Computed values

Co3Sc2Si in P63/mmc was studied in PBE, where its volume of the conventional unit cell equals 163.1 Å³ and its number of atoms in the cell equals 12.
Zr3HfO8 in P1 was studied in r²SCAN, where its unit cell volume equals 140.5 Å³ and its number of formula units Z equals 1.
Within PBEsol, PdRuP in F-43m is found to have a unit cell volume of 169.2 Å³ and a number of formula units Z of 4.
Within LDA, AlScN2 in P-6m2 is found to have a unit-cell volume (4 atoms) of 45.52 Å³.